## ordered AlSb0.75As0.25 (space group P2_1)
HSE03 results
remark: doubtful: it includes the strain energy of another functional's geometry
enthalpy of mixing ΔH_mix from the Pa-3 end members AlAs and AlSb: 18.76 meV atom⁻¹